Computed values

Compound; Space group; System; Method; Remark; Result
Mo3Ta4Te14; #190; -; r2SCAN+rVV10; -; ΔE_f -0.35 eV/atom
Nb2InScO8; #3; superlattice period 1 + 1; HSE06; -; volume 11.8 Å³ per atom
TaHf5C6; #12; dilute O_{C} defect; r2SCAN; with a chemical potential of -1.38 eV for the replaced atom; heat of solution with respect to the pure elemental solute -5.10 eV
RhNi2Mg2O6; #12; -; r2SCAN+U; -; "Bader partial charge averaged over Mg sites 1.76 e; Bader partial charge averaged over Ni sites 1.30 e; Bader partial charge averaged over Rh sites 1.52 e; Bader partial charge averaged over O sites -1.27 e"